First-principles data

1. Mn2CoSi (P4/nmm): r²SCAN total spin moment 1.25 μB/formula unit
2. Al12W5O33 (C2/m): r²SCAN magnetic moment 0.00 μB/formula unit